| crystal | space group | theory | result |
|---|---|---|---|
| BAlPSb | Pmm2 | PET-OMat-S (machine-learned potential) | cell volume (Z = 1) 77.57 Å³ |
| InBN2 | P-4m2 | DFT (PBEsol) | cell volume 39.65 Å³; number of atoms in the cell 4 |